Simulation summary

ZnTl<sub>2</sub>Se<sub>4</sub> (#111)
functional: hybrid DFT (HSE06)
formation energy: -0.41 eV per atom

Pb<sub>2</sub>CdSnSe<sub>2</sub>S<sub>2</sub> (#6), 1 + 1 superlattice
functional: hybrid DFT (HSE06)
remark: doubtful: it includes the strain energy of another functional's geometry
formation energy: -0.51 eV per atom

In<sub>4</sub>GaP<sub>4</sub>As (#44)
functional: DFT (r2SCAN)
remark: doubtful: it includes the strain energy of another functional's geometry
formation energy: -0.38 eV per atom

Sc<sub>2</sub>CoNiGa<sub>4</sub> (#38)
functional: DFT (r2SCAN)
formation energy: -0.59 eV per atom